Within DFT-r2SCAN, triclinic HfTi$_{3}$O$_{8}$ (space group P$\bar{1}$) is found to have a high-frequency relative permittivity of 6.22, a vibrational part of the static dielectric constant of 22.5, a RI of 2.49, a birefringence δ of 0.147, a normal-incidence reflectivity from ε$_{∞}$ of 0.183 and an α$_{e}$ of 18.6 Å³ per formula unit. tetragonal PaU$_{4}$O$_{10}$ (space group I4/m) was studied in r2SCAN+U, where its number of electrons in occupied 5f states per U atom equals 2.8, its occupied U 5f band center relative to the Fermi level equals -1.95 eV, its number of electrons in occupied 2p states per O atom equals 4.7 and its occupied O 2p band center relative to the Fermi level equals -5.45 eV. Within DFT-r2SCAN, orthorhombic Ru$_{2}$Rh (space group Cmcm) is found to have a formation energy per atom of 0.00 eV/atom. orthorhombic ScNbRh$_{2}$Bi$_{2}$ (space group Pmn2$_{1}$) was studied in DFT-r2SCAN, where its energy above the ground-state hull equals 0.0 meV per atom, its E$_{coh}$ per atom equals 4.96 eV/atom, its crystallographic density D$_{x}$ equals 9.94 g/cm^3 and its E$_{form}$ (SOC) equals -0.589 eV/atom. Within r2SCAN+rVV10, Gd-155 Moessbauer spectrometry of trigonal GdYCBr$_{2}$ (space group P3m1) is found to have a gadolinium isomer shift δ$_{IS}$ (rel. to source in SmPd$_{3}$ matrix) of 0.43 mm/s, an e²qQ for Gd of 0.33 mm/s, a gadolinium electric field gradient (V$_{zz}$) of 0.76 ×10²¹ V/m² and an EFG asymmetry parameter η at the Gd site of 0.00. Within DFT-r2SCAN, orthorhombic CaZnGeO$_{4}$ (space group Cmcm) is found to have a high-frequency relative permittivity of 3.37, a vibrational part of the static dielectric constant of 5.53, a RI of 1.84, a birefringence δ of 0.091, a normal-incidence reflectivity from ε$_{∞}$ of 0.087 and an α$_{e}$ of 9.43 Å³ per formula unit. Within DFT-r2SCAN, monoclinic ordered BeHg$_{2}$Te$_{0.5}$Se$_{2.5}$ (space group Cm) is found to have a lowest ω$_{opt}$(Γ) (< 0 if imaginary) of 24.49 cm^-1. Within DFT-r2SCAN, tetragonal MnNiS$_{2}$ (space group P$\bar{4}$m2) (remark: doubtful: it includes the strain energy of another functional's geometry) is found to have a formation energy per atom of -0.47 eV/atom. Within DFT-r2SCAN, monoclinic Ca$_{5}$NbN$_{5}$ (space group Cm) is found to have a r2SCAN band gap without spin-orbit coupling of 1.01 eV. orthorhombic CaLaAgS$_{2}$Se (space group Cmcm) (in the unit cell of PbLaAgS$_{2}$Se) was studied in OFR2, where its calculated electronic band gap equals 1.93 eV. The (110) facet of cubic IrRhAl$_{2}$ (space group Fm$\bar{3}$m) (t$_{film}$ = 10.5 Å) was studied in BEEF-vdW (remark: doubtful: it includes the strain energy of another functional's geometry), where its surface energy σ equals 1.88 J/m^2. Within DFT-HSE06, monoclinic CaZrHf$_{2}$O$_{7}$ (space group C2) is found to have a calculated smallest direct gap of 6.264 eV. Within r2SCANh, of the electrons alone, at long wavelengths, orthorhombic Bi$_{2}$MoO$_{6}$ (space group Pca2$_{1}$) is found to have a birefringence δ of 0.093 and a RI of 2.341. Within DFT-r2SCAN, the (110) surface of TiHfNbC3 (space group I4mm) (6.7 Å film) is found to have a vacuum work function of 3.71 eV. Within DFT (LDA), the (010) facet of orthorhombic BaHOBr (space group Pnma) (t$_{film}$ = 8.6 Å) is found to have a surface ionisation energy of 6.40 eV. Within TASK, the (100) facet of orthorhombic strontium selenate (space group Cmcm) (t$_{film}$ = 11.2 Å) is found to have a surface ionisation energy of 7.82 eV. Within HSE06 with spin–orbit coupling, holes in rhombohedral scandium iodate (space group R$\bar{3}$) (remark: The holes are so heavy that they may hop rather than move in bands, which the calculation assumes) is found to have a maximum S²σ/τ at 300 K of 14 ×10¹⁰ W/(m K² s), a maximum S²σ/τ at 600 K of 19 ×10¹⁰ W/(m K² s) and a maximum S²σ/τ at 900 K of 20 ×10¹⁰ W/(m K² s). tetragonal Ta$_{8}$Nb (space group I4/mmm) was studied in DFT-r2SCAN, where its Im ε$_{inter}$ at ħω = 0.5 eV equals 12, its Im ε$_{inter}$ at ħω = 0.75 eV equals 6.0, its Im ε$_{inter}$ at ħω = 1 eV equals 6.0, its Im ε$_{inter}$ at ħω = 1.25 eV equals 7.3, its Im ε$_{inter}$ at ħω = 1.5 eV equals 7.3 and its Im ε$_{inter}$ at ħω = 2 eV equals 6.0. NaYCu2Sb2 (space group P-3m1) was studied in DFT-r2SCAN, where its abs(C$_{Q}$) for Sb equals 88.5 MHz and its highest zero-field quadrupole resonance frequency of the Sb nuclei equals 26.5 MHz. Within r2SCAN+rVV10 and r2SCAN, monoclinic zinc tungstate (space group C2/c) is found to have a frequency of the most intense IR-active phonon of 603 cm^-1, an I$_{IR}$ of the strongest band of 1494 km/mol, an infrared intensity sum of 4825 km/mol and a highest LO frequency of the IR-active modes of 933 cm^-1. orthorhombic Ag$_{2}$CoGeSe$_{4}$ (space group Pmn2$_{1}$) was studied in SevenNet-0 (machine-learned potential) (remark: not the ground state), where its K$_{0}$ equals 40 GPa. monoclinic BaTi(AsO$_{4}$)$_{2}$ (space group C2/m) was studied in DFT-HSE06, where its high-frequency relative permittivity equals 3.30, its RI equals 1.82, its birefringence δ equals 0.053, its normal-incidence reflectivity from ε$_{∞}$ equals 0.084 and its α$_{e}$ equals 18.4 Å³ per formula unit. TiPd7 (space group Fm-3m) (+3% biaxial strain in the (001) plane) was studied in DFT-PBEsol, where its lowest ω$_{opt}$(Γ) (< 0 if imaginary) equals 12.21 cm^-1. Within r2SCAN+rVV10, orthorhombic cerium sulfide iodide (space group Pbca) is found to have a μ$_{0M}$ of 0.13 T. Ag3TeSe3Cl (space group R3m) was studied in r2SCAN+rVV10, where its electron eff. mass (ab plane) equals 0.40 m₀ and its m$_{e}$* along c equals 1.0 m₀. F$_{\mathrm{O}}$ in monoclinic lanthanum dititanate (Wyck. 2a, frac. coords. 0.4 0.76 0.06, most defect-favoring growth limit) was studied in r2SCAN with HSE06 band edges (remark: further charges may be stable), where its formation energy E$_{f}$ of the defect with charge +1 for a Fermi level at the top of the valence band equals -3.64 eV and its formation energy E$_{f}$ of the defect with charge 0 for a Fermi level at the top of the valence band equals 0.35 eV. Within DFT-r2SCAN, trigonal Nd$_{6}$CdSi$_{2}$S$_{14}$ (space group P3) is found to have a formation energy per atom of -1.87 eV/atom. Within DFT-r2SCAN, monoclinic Sc$_{3}$Zr$_{2}$Co$_{2}$ (space group C2/m) is found to have a C$_{44}$ of 33.2 GPa, a C$_{55}$ of 32.9 GPa, a C$_{66}$ of 48.1 GPa, a C$_{15}$ of -0.3 GPa, a C$_{25}$ of 1.4 GPa and a C$_{35}$ of -3.3 GPa. The (001) facet of perovskite ytterbium chromite (terminated by 2 O over O, from the bulk band edges) was studied in DFT-r2SCAN, where its surface ionisation energy equals 4.82 eV. rhombohedral BaCaBiSbO$_{6}$ (space group R3) was studied in G0W0+BSE, where its electron–hole binding energy of the lowest direct excitonic state equals 0.413 eV, its energy of the first bright exciton equals 3.455 eV and its index of refraction n at a wavelength of 589 nm accounting for electron-hole attraction equals 2.340. Within r2SCAN shifted to the HSE06 gap, monoclinic NaAuS$_{4}$O$_{14}$ (space group P2$_{1}$/c) is found to have a principal refractive index at 589 nm (axis inclined 53° to c) of 1.60, a refractive index along the b axis at 589 nm of 1.78 and a real part of the refractive index at 589 nm with the electric field 29° off the a axis of 1.81. Within DFT-PBEsol, monoclinic ordered In$_{0.4}$Ga$_{0.4}$Al$_{0.2}$N (space group Cm) is found to have a formation energy per atom of -0.48 eV/atom.